Computed values

A 2D sheet of TiS3 (titanium trisulfide) [No. 63] (3 layers) was studied in MACE-MPA-0+D3(BJ) (machine-learned potential), where its cleavage energy Ecl equals 0.5 J/m^2.
A sheet of ScHCl [R-3m] (2 layers) was studied in vdW-DF-C09, where its cleavage energy Ecl equals 0.3 J/m^2.
Within rVV10, a 2D sheet of Hf3S5Te [No. 157] (4 layers) is found to have a cleavage energy Ecl of 0.4 J/m^2.
A 2D sheet of ZrBrCl [No. 160] (2 layers) was studied in BEEF-vdW, where its cleavage energy Ecl equals 0.2 J/m^2.
A 2D sheet of TeSe2 [No. 166] (3 layers) was studied in DFT (LDA), where its cleavage energy Ecl equals 0.3 J/m^2.